Simulation summary

InSbTe (P-3m1), start: HSE06; G₀W₀@HSE06 with spin-orbit coupling; class margin from G₀W₀ quasiparticle energies: 0.40 eV; signed inversion gap at the G0W0 level (negative when bands are inverted): 0.40 eV
Zr2Pt2SnSi (R3m); r²SCAN; B0: 154 GPa